r2SCAN+rVV10 run on K2Cu2GeSe4 (space group #72) finished: cell volume V = 860.4 Å³, number of atoms in the cell = 36, volume per atom = 23.90 Å³
DFT (r2SCAN) run on BaMg5 (space group #191) finished: volume of the unit cell (Z = 1) = 175.3 Å³
DFT (r2SCAN) run on MgInSe2 (space group #123) finished: unit cell volume (4 atoms) = 92.44 Å³
DFT (PBEsol) run on MgCd2ZnO4 (space group #6) finished: unit cell volume = 110.2 Å³, number of formula units Z = 1
r2SCAN+U run on LiCrV(P2O7)2 (space group #1) finished: unit cell volume = 252.0 Å³, number of formula units Z = 1
MACE-MPA-0 (machine-learned potential) run on VMoF6 (space group #148) finished: cell volume (hexagonal axes) = 343.8 Å³, number of atoms in the cell = 24
r2SCAN+rVV10 run on Pb2Sc5Zr2N6 (space group #139) finished: unit cell volume = 459.6 Å³, number of atoms in the cell = 30, volume per atom = 15.32 Å³
rSCAN run on VIr2Ga (space group Fm-3m) finished: cell volume V (Z = 4) = 224.5 Å³, volume per atom = 14.03 Å³
rSCAN run on HfTaNbCu (space group F-43m) finished: unit cell volume (Z = 4) = 276.1 Å³
DFT (PBEsol) run on FeRh4ZnSn2 (space group #123) (remark: not the ground state) finished: cell volume = 117.9 Å³, number of atoms in the cell = 8
DFT (PBE) run on cementite-type Cr3C finished: unit cell volume (16 atoms) = 155.8 Å³
DFT (r2SCAN) run on Li4Ta3NbO12 (space group #146) finished: unit cell volume (hexagonal axes) = 631.2 Å³, number of formula units Z = 3
Stillinger-Weber (force field) run on CdZnSe2 (space group #115) finished: unit cell volume = 100.4 Å³, number of formula units Z = 1, volume per atom = 25.11 Å³
DFT (PBEsol) run on Na2VSiO5 (space group #129) finished: unit cell volume (Z = 2) = 209.9 Å³, volume per atom = 11.66 Å³
DFT (PBEsol) run on ordered Ta0.5Nb0.5C (space group #174) finished: cell volume (12 atoms) = 143.1 Å³, volume per atom = 11.93 Å³
SevenNet-l3i5 (machine-learned potential) run on Ba2MgIn3 (space group Cm) finished: volume of the unit cell (Z = 2) = 402.4 Å³, volume per atom = 33.54 Å³
DFT (r2SCAN) run on Li2B2Se5 (space group Cmcm) finished: unit cell volume (36 atoms) = 844.9 Å³, volume per atom = 23.47 Å³
hybrid DFT (HSE06) run on RbTl3La2In2O8 (space group #12) finished: volume of the conventional unit cell = 559.2 Å³, number of atoms in the cell = 32
hybrid DFT (HSE06) run on Ba2MgCl6 (space group #189) finished: unit cell volume = 230.2 Å³, number of atoms in the cell = 9, volume per atom = 25.57 Å³
r2SCAN+rVV10 run on Ga2O (space group P63mc) finished: cell volume = 94.62 Å³, number of atoms in the cell = 6
DFT (r2SCAN) run on Sc3Cu7Zn2 (space group #166) finished: unit cell volume (hexagonal axes) = 522.7 Å³, number of atoms in the cell = 36
PET-MAD-S 1.6+D3(BJ) (machine-learned potential) run on Sr2LuAgF8 (space group #139) finished: unit cell volume (24 atoms) = 354.1 Å³
revPBE run on ZnAs (space group Pbca) finished: volume of the conventional unit cell (16 atoms) = 329.9 Å³
DFT (r2SCAN) run on ScFeCoSi2 (space group #119) finished: unit cell volume (10 atoms) = 135.5 Å³